Simulation summary

NiIn3 (space group P4/mmm) by MACE-MPA-0 (machine-learned potential) => conventional cell volume 85.87 Å³, number of formula units Z 1
VW (space group Amm2) by r2SCAN meta-GGA => conventional cell volume 233.4 Å³, number of formula units Z 8, volume per atom 14.59 Å³